DFT results

Q: What does hybrid DFT (HSE06) give for a chlorine-for-oxygen substitution next to a fluorine-for-oxygen substitution in alpha-alumina (R3̄c)?
A: The binding energy (positive if they attract) (Cl_O(+1) + F_O(+1) → Cl_O–F_O(+2)) is -0.18 eV and the binding energy (positive if they attract) (Cl_O(+1) + F_O(-1) → Cl_O–F_O(0)) is 1.25 eV.

Task: estimate the r²SCAN+rVV10 result for A15 Nb₃Te (100) on top of orthorhombic RuB₂ (110).
Answer: work of separation 3.45 J/m², shortest distance across 2.19 Å and contact potential -1.69 eV

Task: estimate the r²SCAN+rVV10 result for α-Pt₂Si (112) on top of tetragonal RbAgO (100) (remark: this method failed a lab check: work of separation).
Answer: work of separation 1.32 J/m²

Q: What does hybrid DFT (HSE06) give for Na3PS3 (R3m)?
A: The density is 2.056 g/cm³, the mean distance to the nearest neighbour is 2.406 Å, the lattice constant a is 10.04 Å, the lattice constant c is 5.448 Å and the mean distance from the Na site to its 14 nearest neighbours is 3.440 Å.

Q: What does r²SCAN + SOC give for positive charge carriers (holes) in Sr₆CaSn(BO₃)₆ (R3̄) (remark: The holes are so heavy that they may hop rather than move in bands, which the calculation assumes)?
A: The Seebeck coefficient at 900 K (doping 1e+18 per cm³) is 871 μV/K, the Seebeck coefficient at 900 K (doping 1e+19 per cm³) is 673 μV/K, the Seebeck coefficient at 900 K (doping 1e+20 per cm³) is 474 μV/K and the Seebeck coefficient at 900 K (doping 1e+21 per cm³) is 275 μV/K.

Q: What does DFT (r2SCAN) give for BaBiO₂Cl (Cmcm)?
A: The strongest infrared line is 303 cm-1, the strongest infrared line's intensity is 1260 km/mol, the total infrared intensity is 2750 km/mol and the highest polar longitudinal frequency is 583 cm-1.

Task: estimate the r²SCAN+rVV10 result for amorphous Si85Ca15 oxynitride with 52% N (remark: a learned potential made the glass).
Answer: electronic dielectric constant 3.31 and static dielectric constant 8.35

Q: What does r²SCAN+rVV10 with HSE06 band edges give for a zirconium antisite on the copper site in Cu₂ZrTe₃ (C2/m) (site 4i at 0.05 0 0.15, in the growth that favours it most) (remark: further charges may be stable)?
A: The formation energy with Fermi level at valence band top (charge +3) is 2.62 eV, the formation energy with Fermi level at valence band top (charge +2) is 2.24 eV and the formation energy with Fermi level at valence band top (charge +1) is 2.04 eV.

Q: What does r²SCAN with spin-orbit coupling give for CuGa₃As₂Te₂ (P4̄m2)?
A: The inversion energy by r2SCAN (negative if inverted) is 0.35 eV.

Task: estimate the DFT (r2SCAN) result for Zr2Pd3Au (P4mm).
Answer: mean Bader basin volume (Zr) 13.1 Å³, mean Bader basin volume (Pd) 19.3 Å³ and mean Bader basin volume (Au) 21.4 Å³

Q: What does r²SCAN+rVV10 shifted to the HSE06 gap give for K₄Y₃PuSe₈ (R3̄m)?
A: The calculated onset above band gap is 0.28 eV, the onset of direct absorption at 10 per μm is 3.87 eV, the direct absorption at 589 nm is 0.00 per μm and the efficiency of an ideal solar cell 0.5 μm thick by direct absorption is 9.6 %.

Q: What does r²SCAN+rVV10 with HSE06 band edges give for the zinc-blende ZnTe (110)/β-BaO₂H₂ (001) interface?
A: The valence offset (film less substrate) is 1.75 eV and the conduction offset (film less substrate) is -2.69 eV.